Simulation summary

CuGeSiP$_3$ in No. 8, free holes | r2SCAN+SOC (remark: The undoped crystal's own electrons and holes change the coefficient by 10 μV/K or more up to 10²⁰ per cm³ at 300 K, up to 10²⁰ at 600 K and up to 10²⁰ at 900 K, and the second set's often at heavier doping and lower temperature too. Those values, of which some even have their sign reversed, hang on the overlap, and on giving electrons and holes the same relaxation time. r2SCAN can close a real gap. HSE06 gives these bands a gap of 0.37 eV) | Seebeck coefficient at 600 K and a carrier concentration of 1e+18 cm⁻³ -26 μV/K | Seebeck coefficient at 600 K and a carrier concentration of 1e+19 cm⁻³ -19 μV/K | Seebeck coefficient at 600 K and a carrier concentration of 1e+20 cm⁻³ 42 μV/K | Seebeck coefficient at 600 K and a carrier concentration of 1e+21 cm⁻³ 37 μV/K
L12 Ni$_3$Ge | r2SCAN, at 300 K with vibrations | vibrationally corrected r²SCAN volume at room temperature 11.16 Å³/atom
NiGe on GaP(110) | r2SCAN with HSE06 band edges (remark: this method failed a lab check: a barrier's change between two contacts on one III–V crystal; this method failed a lab check: a barrier's change between two nitrides or other such compounds on Si or Ge) | electron barrier height 1.31 eV | hole barrier height 0.92 eV
ordered Ta$_{0.25}$Nb$_{0.75}$Ir in No. 51 | DFT-r2SCAN | CIE L* 78 | CIE a* 0.00 | b* value -2 | chroma (C*$_{ab}$) 2
MgSn$_2$O$_3$ in No. 62, conduction-band electrons | r2SCAN+SOC | (PF/τ)_max (300 K, abs(S) ≥ 100 μV/K) 5.8 ×10¹⁰ W/(m K² s) | (PF/τ)_max (600 K, abs(S) ≥ 100 μV/K) 26 ×10¹⁰ W/(m K² s)
Mg$_3$Si$_6$P$_8$ in No. 212, sulfur dopant on a phosphorus site (SP), on the 24e position, fractional coordinates 0.11, 0.14, 0.38 | DFT-HSE06 | (+/−) level relative to the valence band maximum 2.03 eV | (+/−) level's depth below the conduction band minimum 0.65 eV
SnO (001) covered by Pt (001) | r2SCAN+rVV10 with HSE06 band edges | electron barrier height 0.18 eV
Ba$_2$NaO$_3$ in No. 71 | DFT-r2SCAN | N(E) within ~0.2 eV of E$_F$ 1.595 states/eV per atom
KMnPuCl$_6$ in No. 163 | r2SCAN+U | electric field gradient (EFG) V$_{zz}$ at potassium nuclei -0.33 ×10²¹ V/m² | asymmetry parameter of the electric field gradient at K 0.26 | magnitude of the K quadrupole coupling constant 0.488 MHz | highest K NQR frequency 0.247 MHz | electric field gradient (EFG) V$_{zz}$ at manganese nuclei -0.152 ×10²¹ V/m² | asymmetry parameter of the electric field gradient at Mn 0.62
KBa$_2$BiO$_5$ in No. 71, phosphorus dopant on an oxygen site (PO) (next to 1 Bi), 1 of 20 replaced | DFT-PBEsol | theoretical E$_{gap}$ (HOMO-LUMO) 0.356 eV
FeCo4 in R-3m | DFT-r2SCAN | distance between the nearest iron and cobalt atoms 2.41 Å | d$_{NN}$(Co–Co) 2.42 Å
YZn$_{11}$Al in No. 12 | DFT-r2SCAN | average Bader volume of Y 16.2 Å3 | average Bader volume of Zn 15.6 Å3 | average Bader volume of Al 11.2 Å3